{"formula": "orthorhombic Au2Pd3Cr", "sg": "Cmmm", "xc": "r2SCAN meta-GGA", "max. atomic-sphere spin moment ms [μ_B]": 3.53}
{"formula": "rhombohedral ZnCrTiP3O12", "sg": "R3c", "xc": "r²SCAN+U", "magnetic moment at the Cr site [μ_B]": 2.38}
{"formula": "K4Mn3F10", "sg": "I4/mmm", "xc": "r²SCAN+U", "hull distance [meV per atom]": 0.0, "crystal density [g/cm³]": 3.23}
{"formula": "C14H19IN2", "sg": "P-1", "xc": "r²SCAN+SOC", "valence-band spin splitting [meV]": 0.00, "valence-band spin-splitting constant [eV Å]": 0.00, "conduction-band spin splitting [meV]": 0.00, "spin-splitting coefficient αCB [eV Å]": 0.00}
{"formula": "hexagonal Ga6Al2Sc", "sg": "P6/mmm", "xc": "rSCAN", "remark": "doubtful: the k-mesh, or the interpolation on it, may be too coarse", "DOS within ~0.2 eV of EF [states/eV per atom]": 0.360}
{"formula": "tetragonal PtRhLaGe2", "sg": "P4/nmm", "xc": "r2SCAN meta-GGA", "average volume of lanthanum atoms by Bader partitioning [Å³]": 20.8, "average volume of rhodium atoms by Bader partitioning [Å³]": 19.6, "average volume of platinum atoms by Bader partitioning [Å³]": 23.2, "average volume of germanium atoms by Bader partitioning [Å³]": 15.7}
{"formula": "MgPd2Al2", "sg": "P4/mbm", "xc": "r2SCAN meta-GGA", "bandwidth of hyperbolic dispersion [eV]": 0.00, "⟨ε2^inter⟩ (800–2500 nm)": 33}
{"formula": "hexagonal Cd(0001)/fluorite CaF2(111) interface", "xc": "r²SCAN+rVV10", "minimum atom–atom distance between film and substrate [Å]": 2.84, "interface dipole (ID) [eV]": 0.51}
{"formula": "monoclinic Sc2Ca5O8", "sg": "C2/m", "xc": "PBE0", "computed energy gap [eV]": 6.1}
{"formula": "La4PtN2", "sg": "Cmcm", "xc": "r2SCAN meta-GGA", "magnetization [T]": 0.030, "Fermi-level spin polarization [%]": 8}
{"formula": "monoclinic La6P2TeS3", "sg": "C2/m", "xc": "r²SCAN+rVV10", "stiffness matrix element C44 [GPa]": 78.4, "stiffness matrix element C55 [GPa]": 34.8, "stiffness matrix element C66 [GPa]": 30.1, "stiffness matrix element C15 [GPa]": 23.0, "stiffness matrix element C25 [GPa]": -11.3, "stiffness matrix element C35 [GPa]": -9.1}
{"formula": "Y3NiRh2", "sg": "P4/mmm", "xc": "r2SCAN meta-GGA", "bandwidth of hyperbolic dispersion [eV]": 0.00, "⟨ε2^inter⟩ (800–2500 nm)": 34}